Calculated properties

At the DFT-PBEsol level, Ta2W3Nb2 (space group R-3m) shows a conventional cell volume (hexagonal axes, Z = 3) of 348.5 Å³.

According to r2SCAN+rVV10, LiAlSiTeSe<sub>3</sub> (space group P1) has a conventional cell volume of 178.2 Å³ and a number of atoms in the cell of 7.